Calculations on electrons in ZnInGaTe2Se2 (space group C2) with r²SCAN with spin–orbit coupling yield a maximum power factor divided by relaxation time at 900 K with a Seebeck coefficient magnitude of at least 100 μV/K of 19 ×10¹⁰ W/(m K² s).
With r²SCAN with spin–orbit coupling, we obtain for hole carriers in ordered BaTe0.5Se0.5 (space group Pmmn, No. 59) a maximum power factor divided by relaxation time at 300 K with a Seebeck coefficient magnitude of at least 100 μV/K of 8.8 ×10¹⁰ W/(m K² s).
With HSE06 with spin–orbit coupling, we obtain for hole carriers in K2ZrO3 (space group Pnma, No. 62) a largest ratio of power factor to scattering time at 300 K of 9.7 ×10¹⁰ W/(m K² s), a largest ratio of power factor to scattering time at 600 K of 16 ×10¹⁰ W/(m K² s) and a largest ratio of power factor to scattering time at 900 K of 19 ×10¹⁰ W/(m K² s).
With r²SCAN with spin–orbit coupling, we obtain for hole carriers in AlGeTe3 (space group P-31m, No. 162) (remark: The undoped crystal's own electrons and holes change the coefficient by 10 μV/K or more up to 10¹⁸ per cm³ at 900 K, and the second set's often at heavier doping and lower temperature too. Those values hang on the gap, and on giving electrons and holes the same relaxation time. r2SCAN usually makes a gap too narrow. HSE06 gives these bands a gap of 1.39 eV) a largest ratio of power factor to scattering time at 300 K of 19 ×10¹⁰ W/(m K² s), a largest ratio of power factor to scattering time at 600 K of 43 ×10¹⁰ W/(m K² s) and a largest ratio of power factor to scattering time at 900 K of 62 ×10¹⁰ W/(m K² s).
With r²SCAN with spin–orbit coupling, we obtain for hole carriers in SeS2 (space group C2, No. 5) a largest ratio of power factor to scattering time at 300 K of 12 ×10¹⁰ W/(m K² s), a largest ratio of power factor to scattering time at 600 K of 33 ×10¹⁰ W/(m K² s) and a largest ratio of power factor to scattering time at 900 K of 53 ×10¹⁰ W/(m K² s).
With r²SCAN with spin–orbit coupling, we obtain for hole carriers in Mg2Sn2As3P (space group C2, No. 5) a largest ratio of power factor to scattering time at 300 K of 10 ×10¹⁰ W/(m K² s), a largest ratio of power factor to scattering time at 600 K of 34 ×10¹⁰ W/(m K² s) and a largest ratio of power factor to scattering time at 900 K of 58 ×10¹⁰ W/(m K² s).
With HSE06 with spin–orbit coupling, we obtain for hole carriers in Ba2CaGa2P4 (space group C2/m, No. 12) a largest ratio of power factor to scattering time at 300 K of 23 ×10¹⁰ W/(m K² s), a largest ratio of power factor to scattering time at 600 K of 41 ×10¹⁰ W/(m K² s) and a largest ratio of power factor to scattering time at 900 K of 54 ×10¹⁰ W/(m K² s).
Calculations on hole carriers in CsK2Ho(PO4)2 (space group P-3m1, No. 164) with r²SCAN with spin–orbit coupling (remark: The holes are so heavy that they may hop rather than move in bands, which the calculation assumes) yield a largest ratio of power factor to scattering time at 300 K of 18 ×10¹⁰ W/(m K² s), a largest ratio of power factor to scattering time at 600 K of 21 ×10¹⁰ W/(m K² s) and a largest ratio of power factor to scattering time at 900 K of 21 ×10¹⁰ W/(m K² s).
With r²SCAN with spin–orbit coupling, we obtain for holes in Y4C7 (space group P21/c) (remark: The undoped crystal's own electrons and holes change the coefficient by 10 μV/K or more up to 10¹⁹ per cm³ at 300 K, up to 10²⁰ at 600 K and up to 10²⁰ at 900 K, and the second set's often at heavier doping and lower temperature too. Those values, of which some even have their sign reversed, hang on the gap, and on giving electrons and holes the same relaxation time. r2SCAN usually makes a gap too narrow. HSE06 gives these bands a gap of 0.33 eV) a maximum power factor divided by relaxation time at 300 K with a Seebeck coefficient magnitude of at least 100 μV/K of 4.4 ×10¹⁰ W/(m K² s) and a maximum power factor divided by relaxation time at 600 K with a Seebeck coefficient magnitude of at least 100 μV/K of 15 ×10¹⁰ W/(m K² s).
With HSE06 with spin–orbit coupling, we obtain for conduction electrons in AgHg2InTe4 (space group I-42m, No. 121) a maximum power factor divided by relaxation time at 900 K with a Seebeck coefficient magnitude of at least 100 μV/K of 3.7 ×10¹⁰ W/(m K² s).
With HSE06 with spin–orbit coupling, we obtain for conduction electrons in YTa3O9 (space group P21/m, No. 11) a largest ratio of power factor to scattering time at 300 K of 9.7 ×10¹⁰ W/(m K² s), a largest ratio of power factor to scattering time at 600 K of 21 ×10¹⁰ W/(m K² s) and a largest ratio of power factor to scattering time at 900 K of 30 ×10¹⁰ W/(m K² s).
With HSE06 with spin–orbit coupling, we obtain for conduction electrons in α-La2S3 a largest ratio of power factor to scattering time at 300 K of 2.7 ×10¹⁰ W/(m K² s), a largest ratio of power factor to scattering time at 600 K of 7.3 ×10¹⁰ W/(m K² s) and a largest ratio of power factor to scattering time at 900 K of 12 ×10¹⁰ W/(m K² s).
With HSE06 with spin–orbit coupling, we obtain for holes in ZnS2 (space group Pa-3) a largest ratio of power factor to scattering time at 300 K of 16 ×10¹⁰ W/(m K² s), a largest ratio of power factor to scattering time at 600 K of 41 ×10¹⁰ W/(m K² s) and a largest ratio of power factor to scattering time at 900 K of 70 ×10¹⁰ W/(m K² s).
Calculations on hole carriers in AgZn3InS5 (space group P1, No. 1) with HSE06 with spin–orbit coupling yield a largest ratio of power factor to scattering time at 300 K of 7.2 ×10¹⁰ W/(m K² s), a largest ratio of power factor to scattering time at 600 K of 19 ×10¹⁰ W/(m K² s) and a largest ratio of power factor to scattering time at 900 K of 27 ×10¹⁰ W/(m K² s).
Calculations on conduction electrons in CaGe2 (space group P63mc, No. 186) with HSE06 with spin–orbit coupling yield a largest ratio of power factor to scattering time at 300 K of 12 ×10¹⁰ W/(m K² s), a largest ratio of power factor to scattering time at 600 K of 43 ×10¹⁰ W/(m K² s) and a largest ratio of power factor to scattering time at 900 K of 78 ×10¹⁰ W/(m K² s).
With r²SCAN with spin–orbit coupling, we obtain for holes in CaAu2SnSe4 (space group I222) a largest ratio of power factor to scattering time at 300 K of 4.7 ×10¹⁰ W/(m K² s), a largest ratio of power factor to scattering time at 600 K of 11 ×10¹⁰ W/(m K² s) and a largest ratio of power factor to scattering time at 900 K of 18 ×10¹⁰ W/(m K² s).